First-principles data

Crystal & Space group & Theory & Result \\
\hline
Li2CaHfO4 (lithium calcium hafnium oxide) & I-4m2 & at 0 K, r2SCAN & largest clamped Pockels coefficient r 1.98 pm/V; clamped n³r in the best direction 13.2 pm/V; largest clamped n³r over the permittivity along the field 0.65 pm/V \\
bismuth selenide bromide (BiSeBr) & P3m1 & at 0 K, r2SCAN+rVV10 & largest clamped Pockels coefficient r 10.66 pm/V; largest clamped n³r 224.4 pm/V; clamped n³r over the permittivity along the field in the best direction 8.87 pm/V \\
YAl3C3 (yttrium aluminum carbide) & P6_3/mmc & at 0 K, the Pockels tensor & largest clamped Pockels coefficient r 0.00 pm/V; largest clamped n³r over the permittivity along the field 0.00 pm/V; clamped n³r in the best direction 0.0 pm/V \\
rhombohedral BiAlO3 & R3c & at 0 K, r2SCAN & largest clamped Pockels coefficient r 21.15 pm/V; largest clamped n³r 265.6 pm/V; clamped n³r over the permittivity along the field in the best direction 6.42 pm/V \\
NaBiTi2O6 & R3 & at 0 K, r2SCAN & largest clamped Pockels coefficient r 26.03 pm/V; largest clamped n³r 383.5 pm/V; clamped n³r over the permittivity along the field in the best direction 12.06 pm/V \\
Cs3Li2SnAs3 & P-62m & at 0 K, r2SCAN+rVV10 & largest clamped Pockels coefficient r 4.49 pm/V; largest clamped n³r 81.2 pm/V; clamped n³r over the permittivity along the field in the best direction 7.97 pm/V \\
rhombohedral lead zirconium oxide & R3c & at 0 K, r2SCAN & largest clamped Pockels coefficient r 14.14 pm/V; largest clamped n³r 175.6 pm/V; clamped n³r over the permittivity along the field in the best direction 4.72 pm/V \\
NaWB3O8 & P1 & at 0 K, r2SCAN & largest clamped Pockels coefficient r 10.60 pm/V; largest clamped n³r 49.2 pm/V; clamped n³r over the permittivity along the field in the best direction 9.14 pm/V \\
KBiTi2O6 (potassium bismuth titanium oxide) & I4mm & at 0 K, r2SCAN & largest clamped Pockels coefficient r 42.02 pm/V; clamped n³r in the best direction 463.5 pm/V; largest clamped n³r over the permittivity along the field 13.69 pm/V \\
α-trisilicon tetranitride & - & at 0 K, r2SCAN & largest clamped Pockels coefficient r 0.14 pm/V; clamped n³r in the best direction 1.1 pm/V; largest clamped n³r over the permittivity along the field 0.14 pm/V \\
RbAg3Nb4O12 & C2/m & at 0 K, the Pockels tensor & largest clamped Pockels coefficient r 0.00 pm/V; largest clamped n³r over the permittivity along the field 0.00 pm/V; clamped n³r in the best direction 0.0 pm/V \\
RbMoO3F & Cm & at 0 K, r2SCAN & largest clamped Pockels coefficient r 26.58 pm/V; clamped n³r in the best direction 192.4 pm/V; largest clamped n³r over the permittivity along the field 16.47 pm/V \\